Calculated properties

HSE06 predicts that ordered CsCdP0.5Sb0.5 (P4mm, tetragonal) has a calculated band-gap energy of 0.51 eV.
r2SCAN predicts that Ir3NiLa4 (Pmm2, orthorhombic) has a La 5d orbital occupancy per atom of 2.2, an EF-referenced center of mass of the occupied La 5d partial DOS of -2.43 eV, a La 4f orbital occupancy per atom of 0.2, an EF-referenced center of mass of the occupied La 4f partial DOS of -1.78 eV, a Ni 3d orbital occupancy per atom of 8.9 and an EF-referenced center of mass of the occupied Ni 3d partial DOS of -1.56 eV.